{"formula": "amorphous Ta70Zr30 oxide", "xc": "r2SCAN+rVV10", "remark": "a learned potential made the glass; this method failed its lab check; its conductivities tend to be low", "Allen-Feldman thermal conductivity at 600 K [W/m-K]": 0.894}
{"formula": "amorphous Ge–Se–S (50 at.% Ge, 25 at.% Se and 25 at.% S)", "xc": "r2SCAN+rVV10", "remark": "a learned potential made the glass; this method failed its lab check; its conductivities tend to be low", "Allen-Feldman thermal conductivity at 100 K [W/m-K]": 0.192, "Allen-Feldman thermal conductivity at 150 K [W/m-K]": 0.210, "Allen-Feldman thermal conductivity at 200 K [W/m-K]": 0.218, "Allen-Feldman thermal conductivity at 250 K [W/m-K]": 0.222, "Allen-Feldman thermal conductivity at 400 K [W/m-K]": 0.227, "Allen-Feldman thermal conductivity at 500 K [W/m-K]": 0.228}
{"formula": "amorphous Ge0.05Sb0.39Se0.56", "xc": "r2SCAN+rVV10", "remark": "a learned potential made the glass; this method failed its lab check; its conductivities tend to be low", "Allen-Feldman thermal conductivity at 100 K [W/m-K]": 0.148, "Allen-Feldman thermal conductivity at 150 K [W/m-K]": 0.158, "Allen-Feldman thermal conductivity at 200 K [W/m-K]": 0.162, "Allen-Feldman thermal conductivity at 250 K [W/m-K]": 0.164, "Allen-Feldman thermal conductivity at 400 K [W/m-K]": 0.166, "Allen-Feldman thermal conductivity at 500 K [W/m-K]": 0.167}
{"formula": "amorphous Ti0.38Zr0.3Nb0.19Si0.13O2.095", "xc": "r2SCAN+rVV10", "remark": "a learned potential made the glass; this method failed its lab check; its conductivities tend to be low", "Allen-Feldman thermal conductivity at 100 K [W/m-K]": 0.453, "Allen-Feldman thermal conductivity at 150 K [W/m-K]": 0.642, "Allen-Feldman thermal conductivity at 200 K [W/m-K]": 0.780, "Allen-Feldman thermal conductivity at 250 K [W/m-K]": 0.881, "Allen-Feldman thermal conductivity at 400 K [W/m-K]": 1.05, "Allen-Feldman thermal conductivity at 500 K [W/m-K]": 1.10}
{"formula": "amorphous SiAlOxNy (Si:Al = 75:25, O:N = 80:20)", "xc": "r2SCAN+rVV10", "remark": "a learned potential made the glass; this method failed its lab check; its conductivities tend to be low", "Allen-Feldman thermal conductivity at 100 K [W/m-K]": 0.421, "Allen-Feldman thermal conductivity at 150 K [W/m-K]": 0.619, "Allen-Feldman thermal conductivity at 200 K [W/m-K]": 0.763, "Allen-Feldman thermal conductivity at 250 K [W/m-K]": 0.870, "Allen-Feldman thermal conductivity at 400 K [W/m-K]": 1.06, "Allen-Feldman thermal conductivity at 500 K [W/m-K]": 1.13}
{"formula": "amorphous Sn0.67Ge0.18Zn0.09Al0.06O1.88", "xc": "r2SCAN+rVV10", "remark": "a learned potential made the glass; this method failed its lab check; its conductivities tend to be low", "Allen-Feldman thermal conductivity at 600 K [W/m-K]": 0.909}
{"formula": "amorphous Ge0.36P0.11Se0.53", "xc": "r2SCAN+rVV10", "remark": "a learned potential made the glass; this method failed its lab check; its conductivities tend to be low", "Allen-Feldman thermal conductivity at 600 K [W/m-K]": 0.173}
{"formula": "amorphous Ge0.29Sb0.38Se0.33", "xc": "r2SCAN+rVV10", "remark": "a learned potential made the glass; this method failed its lab check; its conductivities tend to be low", "Allen-Feldman thermal conductivity at 100 K [W/m-K]": 0.153, "Allen-Feldman thermal conductivity at 150 K [W/m-K]": 0.160, "Allen-Feldman thermal conductivity at 200 K [W/m-K]": 0.164, "Allen-Feldman thermal conductivity at 250 K [W/m-K]": 0.165, "Allen-Feldman thermal conductivity at 400 K [W/m-K]": 0.167, "Allen-Feldman thermal conductivity at 500 K [W/m-K]": 0.167}
{"formula": "amorphous ZrSiOxNy (Zr:Si = 76:24, O:N = 68:32)", "xc": "r2SCAN+rVV10", "remark": "a learned potential made the glass; this method failed its lab check; its conductivities tend to be low", "Allen-Feldman thermal conductivity at 100 K [W/m-K]": 0.457, "Allen-Feldman thermal conductivity at 150 K [W/m-K]": 0.648, "Allen-Feldman thermal conductivity at 200 K [W/m-K]": 0.785, "Allen-Feldman thermal conductivity at 250 K [W/m-K]": 0.883, "Allen-Feldman thermal conductivity at 400 K [W/m-K]": 1.04, "Allen-Feldman thermal conductivity at 500 K [W/m-K]": 1.09}
{"formula": "amorphous Al0.67Si0.33O1.665", "xc": "r2SCAN+rVV10", "remark": "a learned potential made the glass; this method failed its lab check; its conductivities tend to be low", "Allen-Feldman thermal conductivity at 600 K [W/m-K]": 1.42}
{"formula": "amorphous Si2N2O", "xc": "r2SCAN+rVV10", "remark": "a learned potential made the glass; this method failed its lab check; its conductivities tend to be low", "Allen-Feldman thermal conductivity at 100 K [W/m-K]": 0.470, "Allen-Feldman thermal conductivity at 150 K [W/m-K]": 0.750, "Allen-Feldman thermal conductivity at 200 K [W/m-K]": 0.967, "Allen-Feldman thermal conductivity at 250 K [W/m-K]": 1.13, "Allen-Feldman thermal conductivity at 400 K [W/m-K]": 1.43, "Allen-Feldman thermal conductivity at 500 K [W/m-K]": 1.53}
{"formula": "amorphous Al60Si40 oxynitride with 27% N", "xc": "r2SCAN+rVV10", "remark": "a learned potential made the glass; this method failed its lab check; its conductivities tend to be low", "Allen-Feldman thermal conductivity at 100 K [W/m-K]": 0.500, "Allen-Feldman thermal conductivity at 150 K [W/m-K]": 0.784, "Allen-Feldman thermal conductivity at 200 K [W/m-K]": 1.00, "Allen-Feldman thermal conductivity at 250 K [W/m-K]": 1.16, "Allen-Feldman thermal conductivity at 400 K [W/m-K]": 1.43, "Allen-Feldman thermal conductivity at 500 K [W/m-K]": 1.52}
{"formula": "amorphous SiZrBaOxNy (Si:Zr:Ba = 66:22:12, O:N = 34:66)", "xc": "r2SCAN+rVV10", "remark": "a learned potential made the glass; this method failed its lab check; its conductivities tend to be low", "Allen-Feldman thermal conductivity at 600 K [W/m-K]": 0.954}
{"formula": "amorphous Ge0.25As0.14Te0.33Se0.28", "xc": "r2SCAN+rVV10", "remark": "a learned potential made the glass; this method failed its lab check; its conductivities tend to be low", "Allen-Feldman thermal conductivity at 600 K [W/m-K]": 0.133}
{"formula": "amorphous B60N30C10 at 2.279 g/cm³", "xc": "r2SCAN+rVV10", "remark": "a learned potential made the glass; this method failed its lab check; its conductivities tend to be low", "Allen-Feldman thermal conductivity at 600 K [W/m-K]": 2.26}
{"formula": "amorphous Al0.38La0.31Hf0.24Zr0.07O1.655", "xc": "r2SCAN+rVV10", "remark": "a learned potential made the glass; this method failed its lab check; its conductivities tend to be low", "Allen-Feldman thermal conductivity at 100 K [W/m-K]": 0.379, "Allen-Feldman thermal conductivity at 150 K [W/m-K]": 0.537, "Allen-Feldman thermal conductivity at 200 K [W/m-K]": 0.655, "Allen-Feldman thermal conductivity at 250 K [W/m-K]": 0.740, "Allen-Feldman thermal conductivity at 400 K [W/m-K]": 0.878, "Allen-Feldman thermal conductivity at 500 K [W/m-K]": 0.922}